Formula & Case & Functional & Result \\
\hline
chalcocyanite (copper sulfate) & - & B3LYP & calculated band gap E_g 3.61 eV \\
(111) L21 Ru₂FeSn surface & outermost layer half a plane of Fe, subsurface Ru & DFT (r2SCAN) & direction-averaged surface stress (tensile positive) 0.1 N/m \\